{"formula": "orthorhombic MnFe6Pt", "sg": "No. 25", "xc": "MGGAC", "remark": "another spin order may be lower", "total magnetic moment [μB per formula unit]": 20.23}
{"formula": "trigonal La3TiAl2O9", "sg": "No. 164", "xc": "DFT-PBEsol", "remark": "another spin order may be lower", "total magnetic moment [μB per formula unit]": 0.84}
{"formula": "tetragonal LuBi2O4Br", "sg": "No. 123", "xc": "DFT-r2SCAN", "total magnetic moment [μB per formula unit]": 0.00}
{"formula": "HfAuMn", "sg": "I4mm", "xc": "TM", "remark": "not the ground state", "total magnetic moment [μB per formula unit]": 0.00}
{"formula": "rhombohedral Rb2TiWO6", "sg": "No. 160", "xc": "DFT-r2SCAN", "total magnetic moment [μB per formula unit]": 0.00}
{"formula": "Sr7EuMg8O16", "sg": "Pm", "xc": "DFT-r2SCAN", "remark": "the magnetic order is undecided", "total magnetic moment [μB per formula unit]": 7.00}
{"formula": "monoclinic Ca2CrNbO6", "sg": "No. 14", "xc": "r2SCAN+U", "total magnetic moment [μB per formula unit]": 0.00}
{"formula": "monoclinic NaAgAl2O4", "sg": "No. 7", "xc": "DFT-HSE06", "total magnetic moment [μB per formula unit]": 0.00}